r²SCAN+rVV10 with HSE06 band edges predicts that the Nb₃Ge(110)/CaTiO₃(100) interface (remark: this method failed a lab check: a barrier's change between two metals on one substrate) has an electron barrier of 0.183 eV and a hole barrier of 3.74 eV.
r²SCAN with HSE06 band edges gives V in contact with GaAs(100) (remark: this method failed a lab check: a barrier's change between two contacts on one III–V crystal; this method failed a lab check: a barrier's change between two nitrides or other such compounds on Si or Ge) an electron barrier of 0.76 eV and a hole barrier of 0.47 eV. When V on GaAs is measured, the Schottky barrier for electrons is 0.8 eV (film, 1e+16 carriers per cm³, MOCVD-grown GaAs, metal deposited in UHV, I-V).